Computed values

P-3m1 Ag2BaS2(10-11) on Pm-3m Mg3NF3(100) / r²SCAN+rVV10 with HSE06 band edges / valence band offset ΔEv (positive if lower in Mg3NF3): 1.23 eV / conduction band offset ΔEc (positive if lower in Mg3NF3): -2.27 eV
Cs2CePmSe4 (P2/m) / HSE06 (remark: 4f levels left out) / computed smallest valence-to-conduction band separation at the same k-point: 2.73 eV
CaNiGa3Ge (I4mm) / r2SCAN / dip position in the reflection spectrum: 670 nm / R_min at the reflectivity dip: 58 %
Sr2FeAl3O8 (P21), at 300 kelvin / r²SCAN+U / grain-interior phonon thermal conductivity parallel to a at 100 nm grain size: 1.8 W m-1 K-1 / intragranular κ_lat along the b axis (grain size 100 nm): 1.6 W m-1 K-1 / c-axis κph within one 100 nm crystallite: 1.8 W m-1 K-1
Ga8As7N (F-43m) / r2SCAN / mean net atomic charge of Ga from Bader analysis: 0.86 e / mean net atomic charge of As from Bader analysis: -0.77 e / mean net atomic charge of N from Bader analysis: -1.44 e
CaNi2O4 (P-1) / r²SCAN+U / shear modulus: 71.6 GPa / E: 179 GPa / transverse contraction ratio: 0.25 / ρ: 4.63 g/cm³ / K: 115 GPa / Ranganathan–Ostoja-Starzewski anisotropy index: 0.74
Cu2Ru3O8 (C2/m), (100)-oriented surface, d_slab = 14.1 Å / PBEsol / magnetic moment per atom: 0.09 μB per atom
NiPt3Co4 (C222) / r2SCAN (remark: without LO-TO splitting) / highest Γ-point phonon frequency: 243 cm^-1